With GGA-PBE, we obtain for AgMgYb [Pnma, #62] a volume of the conventional unit cell of 293.6 Å³, a number of atoms in the cell of 12 and a volume per atom of 24.47 Å³. Calculations on ReO3-type ScF3 with GGA-PBEsol yield a volume of the conventional unit cell (4 atoms) of 64.98 Å³. With GGA-PBEsol, we obtain for Ca3SO6 [R-3, #148] a volume of the conventional unit cell (hexagonal axes, Z = 3) of 334.8 Å³. With r2SCAN meta-GGA, we obtain for NbVP4 [Cm] a volume of the conventional unit cell (Z = 2) of 178.8 Å³. Calculations on Sr3AtO7 [Cm, #8] with r2SCAN meta-GGA yield a volume of the conventional unit cell (Z = 2) of 358.6 Å³. With r2SCAN meta-GGA, we obtain for BiAlLa4Te2 [P4/mmm, #123] a volume of the conventional unit cell of 278.3 Å³, a number of atoms in the cell of 8 and a volume per atom of 34.79 Å³. Calculations on Au2VNb [P4/mmm, #123] with optPBE-vdW yield a volume of the conventional unit cell of 67.01 Å³, a number of formula units Z of 1 and a volume per atom of 16.75 Å³. Calculations on Pd8TaMg2 [C2/m, #12] with r2SCAN meta-GGA yield a volume of the conventional unit cell of 337.5 Å³ and a number of formula units Z of 2. With r2SCAN meta-GGA, we obtain for Al2FeHf6 [P-62m, #189] a volume of the conventional unit cell of 175.3 Å³, a number of atoms in the cell of 9 and a volume per atom of 19.48 Å³. Calculations on pyrochlore Ta2Sn2O7 with vdW-DF-cx yield a volume of the conventional unit cell (Z = 8) of 1199 Å³. With r2SCAN+U, we obtain for SrCu(SeO4)2 [P-1] a volume of the conventional unit cell of 154.3 Å³ and a number of atoms in the cell of 12. Calculations on Pt2Al3Si [Pn-3m] with r2SCAN meta-GGA yield a volume of the conventional unit cell of 199.9 Å³ and a number of formula units Z of 2. With HSE06 hybrid DFT, we obtain for Mg2Zn3S5 [I-4m2] a volume of the conventional unit cell (20 atoms) of 420.7 Å³. With DFT-LDA, we obtain for Al3GaN4 [P3m1, #156] a volume of the conventional unit cell of 84.70 Å³, a number of formula units Z of 1 and a volume per atom of 10.59 Å³. With AM05, we obtain for InCoMn2 [P4mm, #99] (remark: doubtful) a volume of the conventional unit cell (Z = 1) of 52.86 Å³. With PBE+U, we obtain for Mn6PtGe2O9 [Fm-3m] a volume of the conventional unit cell (Z = 4) of 1026 Å³. With MACE-MPA-0 (machine-learned potential), we obtain for pyrite-type PbO2 [Pa-3] a volume of the conventional unit cell of 163.0 Å³ and a number of formula units Z of 4. With rigid-ion Morse (force field), we obtain for hexagonal Gd2O3 a volume of the conventional unit cell (5 atoms) of 74.34 Å³ and a volume per atom of 14.87 Å³. With HSE06 hybrid DFT, we obtain for ZnCd4Se5 [R3m, #160] a volume of the conventional unit cell (hexagonal axes) of 834.6 Å³ and a number of formula units Z of 3. Calculations on Fe5Ca [P6/mmm, #191] with PET-OMat-S (machine-learned potential) yield a volume of the conventional unit cell (6 atoms) of 87.84 Å³ and a volume per atom of 14.64 Å³. Calculations on SrCdSb2 [P4/nmm] with r2SCAN meta-GGA yield a volume of the conventional unit cell of 239.5 Å³, a number of atoms in the cell of 8 and a volume per atom of 29.93 Å³. Calculations on Be2Al2Si2P5N [P1] with GGA-PBEsol yield a volume of the conventional unit cell of 189.4 Å³ and a number of formula units Z of 1. With GGA-PBE, we obtain for TiSe [P6_3/mmc, #194] a volume of the conventional unit cell (Z = 2) of 69.10 Å³ and a volume per atom of 17.27 Å³. With r2SCAN+rVV10, we obtain for Ta3CsTe3 [P2_1/m, #11] a volume of the conventional unit cell (14 atoms) of 429.7 Å³ and a volume per atom of 30.69 Å³. With GGA-PBE, we obtain for WS3 [Pm-3m, #221] a volume of the conventional unit cell of 102.7 Å³ and a number of formula units Z of 1. With GGA-PBE, we obtain for monoclinic NiP2 [C2/c, #15] a volume of the conventional unit cell of 179.2 Å³ and a number of atoms in the cell of 12. Calculations on In3NSb2 [P3m1, #156] with HSE06 hybrid DFT yield a volume of the conventional unit cell of 334.8 Å³, a number of formula units Z of 2 and a volume per atom of 27.90 Å³. Calculations on Ga2Ge2O4(CO3)2(O2) [C2] with r2SCAN+rVV10 yield a volume of the conventional unit cell (Z = 2) of 470.2 Å³. Calculations on ZnCu2Si2 [C2/m, #12] with GGA-PBEsol yield a volume of the conventional unit cell of 143.6 Å³ and a number of atoms in the cell of 10. With GGA-PBE, we obtain for HgSn2SeTe2 [P-3m1, #164] a volume of the conventional unit cell of 178.7 Å³ and a number of formula units Z of 1. Calculations on Cu2BaSiS3Se [P1, #1] with r2SCAN meta-GGA yield a volume of the conventional unit cell of 184.4 Å³, a number of formula units Z of 1 and a volume per atom of 23.04 Å³. With GGA-PBEsol, we obtain for ZnHgMgS3 [P3m1, #156] a volume of the conventional unit cell (6 atoms) of 107.7 Å³.